First-principles data

With GGA-PBE, we obtain for YNiC2 (Amm2, #38) a volume of 12 Å3/atom.

With r²SCAN, we obtain for titanium monoselenide/β-Ga2O3(001) an interfacial energy of -1.86 J m-2.

With PET-OMat-S (machine-learned potential), we obtain for Y2Cu3Si (R-3m, #166) a lowest Γ-point phonon frequency excluding acoustic modes (imaginary reported as negative) of 99.09 cm⁻¹.

Calculations on CuAuSn (I4/mmm, #139) ((001)-plane biaxial strain: +0.5%) with r²SCAN yield a lowest Γ-point phonon frequency excluding acoustic modes (imaginary reported as negative) of 27.40 cm⁻¹.

Calculations on Ti3PtO (I4/mcm, #140) with r²SCAN yield a DOS(EF) of 0.71 per eV per atom.

Calculations on KNa4Br5 (Immm, #71) with PET-OMat-S (machine-learned potential) yield an isotropic shear modulus μ (Hill approximation) of 9.93 GPa, a Young's modulus E in the Hill approximation of 24.97 GPa, a Poisson's ratio (Voigt–Reuss–Hill average) of 0.258, a vL (polycrystal) of 3.199 km/s, a transverse elastic wave velocity in the polycrystal of 1.828 km/s and an elastic Debye temperature θD of 195.4 K.

Calculations on Ca3PdGe3 (C2/m, #12) with r2SCAN+rVV10 yield a Wulff-averaged surface energy of 0.962 J m-2, a percentage of total facet area from the dominant form in the equilibrium morphology of 30 %, a flatness of the Wulff construction of 1.14, a Wulff shape elongation of 1.2, a degree of sphericity of the equilibrium crystal habit of 0.91 and a 5 nm particle formation energy of -0.629 eV/atom.

With r2SCAN+rVV10, we obtain for a-Ti0.88Nb0.12O2.06 (remark: a learned potential made the glass; this method failed its lab check; its conductivities tend to be low) a κAF at 100 K of 0.518 W m⁻¹ K⁻¹, a κAF at 150 K of 0.755 W m⁻¹ K⁻¹, a κAF at 200 K of 0.926 W m⁻¹ K⁻¹, a κAF at 250 K of 1.05 W m⁻¹ K⁻¹, a κAF at 400 K of 1.25 W m⁻¹ K⁻¹ and a κAF at 500 K of 1.32 W m⁻¹ K⁻¹.

With r²SCAN, we obtain for La4Al3GaO12 (P-1, #2) (remark: doubtful: the cell and its end members may not have kept one structure) a mixing energy relative to LaGaO3 and LaAlO3 in the Pnma structure of 4.051 meV per atom.

With r²SCAN, we obtain for BaSrSnSe4 (Ama2, #40) a powder d_eff of 18.9 pm/V, a maximum second-order NLO coefficient d for co-polarized fundamental and SH waves of 28.5 pm/V and a Miller's delta of 0.218 pm/V.

With r²SCAN, we obtain for YCr2S4 (Imma, #74) an average electron effective mass of 0.91 m0.

With N12, we obtain for HgZn3Se2Te2 (P3m1, #156) (uniaxially strained by +3% along [11-20]) an elastic strain energy of 3.487 meV per atom and an axial stress under uniaxial loading (tensile positive) of 1.495 GPa.

With r2SCAN+U+rVV10, we obtain for InCrSnF6 (P3m1) a total magnetic moment per atom of 0.3 μB/atom.

Calculations on Co7(TeO3)4Br6 (C2/c, #15) with r2SCAN+U shifted to the HSE06 gap yield a n(0) of 2.00, an ε∞ of 3.98, a real refractive index (589 nm) of 2.06, a long-wavelength birefringence of 0.075, a birefringence value (Δn) at λ = 589 nm of 0.091 and a reciprocal dispersive power of 22.

Calculations on In2AlAs3 (I-4m2, #119) (at T = 600 K) with r2SCAN+rVV10 yield a κL of 7.6 W m⁻¹ K⁻¹, an isotopically pure lattice thermal conductivity of 7.6 W m⁻¹ K⁻¹, a κL at 100 nm grain size of 3.7 W m⁻¹ K⁻¹, a lattice thermal diffusivity αL of 4.9 mm²/s, a CV/V of 1.55 MJ/(m³ K) and a heat-capacity-weighted relative anharmonic linewidth (% of phonon frequency) of 1.6.

With r2SCAN+SOC, we obtain for electron transport in Zn2SeS (P3m1, #156) a Seebeck coefficient (1e+18 cm⁻³ doping, 600 K) of -361 μV/K, a Seebeck coefficient (1e+19 cm⁻³ doping, 600 K) of -176 μV/K and a Seebeck coefficient (1e+20 cm⁻³ doping, 600 K) of -55 μV/K.